{"compound": "HfTaAl₆", "space_group": "P4/mmm", "method": "DFT (r2SCAN)", "intraband plasma frequency [eV]": 3.11, "root mean square (RMS) electron velocity on the Fermi surface [×10⁵ m/s]": 5.45, "ρλ [×10⁻¹⁶ Ω m²]": 29.2, "plasma frequency along the direction where it is lowest [eV]": 2.71, "plasma frequency along the direction where it is highest [eV]": 3.30, "ρ × λ (best axis) [×10⁻¹⁶ Ω m²]": 26.4}
{"compound": "BaPd₄In₂Sn", "space_group": "R3̄m", "method": "DFT (r2SCAN)", "magnitude of e²qQ/h at the In site [MHz]": 187, "highest In NQR frequency [MHz]": 31.2, "principal EFG component Vzz at the Sn site [×10²¹ V/m²]": 2.08, "tin electric field gradient (EFG) asymmetry parameter": 0.00}
{"compound": "Cu3InS4", "space_group": "I-42m", "method": "r2SCAN+rVV10", "total magnetic moment per atom [μB/atom]": 0.00}
{"compound": "Ti3CSe", "space_group": "Cmcm", "method": "DFT (r2SCAN)", "resistivity–mean free path product along the worst axis [×10⁻¹⁶ Ω m²]": 38.8}
{"compound": "Ta₆IrSn", "space_group": "Pm3̄", "method": "DFT (r2SCAN)", "DOS at EF with SOC [per eV per atom]": 0.94}
{"compound": "AgNO₃", "space_group": "R3̄c", "system": "+4.5% [0001]/[112̄0] shear strain", "method": "DFT (r2SCAN)", "lowest ω_opt(Γ) (< 0 if imaginary) [cm^-1]": -48.18, "one-third of the trace of the high-frequency dielectric tensor": 3.478, "orientationally averaged refractive index in the long-wavelength limit": 1.865, "measured": "unstrained AgNO3 (Pbca): refractive index 1.744 (293 K)"}
{"compound": "Cs₂TlRuOF₅", "space_group": "I4mm", "method": "r2SCAN shifted to the HSE06 gap", "ordinary refractive index at 589 nm": 1.72, "real part of the refractive index for E ∥ c at 589 nm": 1.86}
{"compound": "CrNb₅O₄", "space_group": "P4/mmm", "method": "DFT (r2SCAN)", "ρ [g/cm³]": 7.37, "E_compound − E_competing phases [meV per atom]": 153, "E_coh per atom [eV per atom]": 6.32, "density of states at the Fermi level [per eV per atom]": 0.44}
{"compound": "Bi3O3(AsO4)", "space_group": "R3m", "method": "DFT (r2SCAN)", "average volume per atom [Å3/atom]": 15.5}
{"compound": "RbMnF₃(100)/InAs(100) junction", "method": "r2SCAN+rVV10 with HSE06 band edges", "band offset VBM(RbMnF₃) − VBM(InAs) [eV]": -1.95, "band offset CBM(RbMnF₃) − CBM(InAs) [eV]": 3.25}
{"compound": "As₂Te₃(100) on BaNb₂O₆(010)", "method": "r2SCAN+rVV10", "work of interfacial separation [J/m2]": 0.254, "minimum distance across the interface d_min [Å]": 2.77, "interfacial dipole energy [eV]": -0.0684}
{"compound": "La6Au5In", "space_group": "Immm", "method": "DFT (r2SCAN)", "average volume of lanthanum atoms by Bader partitioning [Å3]": 23.3, "average volume of gold atoms by Bader partitioning [Å3]": 31.8, "average volume of indium atoms by Bader partitioning [Å3]": 30.8}
{"compound": "Cs₃Bi₃NpSe₈", "space_group": "R3̄m", "method": "r2SCAN+rVV10", "magnitude of e²qQ/h at the Bi site [MHz]": 85.6, "highest Bi NQR frequency [MHz]": 14.1}
{"compound": "Na₄Sc₃CrO₈", "space_group": "R3̄m", "method": "hybrid DFT (HSE06)", "theoretical energy gap [eV]": 4.83}
{"compound": "Co₂CrGa Heusler alloy", "system": "j: 0.55, double counting: fixed, kelvin: 600", "method": "PBEsol+DMFT at 600 K with J = 0.55 eV and a fixed double counting", "magnetic-ion contribution to the states at the poorer edge of the DMFT gap (0 if there is no gap or a wide band sets it) [%]": 0.00}
{"compound": "zinc-blende InP", "space_group": "F4̄3m", "method": "B3LYP", "theoretical minimum direct band gap [eV]": 1.28, "theoretical SOC-corrected band gap [eV]": 1.24, "ρ [g/cm³]": 4.52, "E_compound − E_competing phases [meV per atom]": -338, "measured": "band gap 1.35 eV (300 K), density 4.81 g/cm³ (cubic, 300 K)"}